With HSE06 hybrid DFT, we obtain for Nb2MoAl [Ama2] a formation energy per atom of -0.24 eV/atom.
With r2SCAN meta-GGA, we obtain for magnesium aluminate spinel [Fd-3m, cubic] (+2.4% uniaxial strain along [111], other dimensions held) an energy relative to the unstrained structure of 6.710 meV atom⁻¹ and a σ (uniaxial, tension positive) of 9.367 GPa.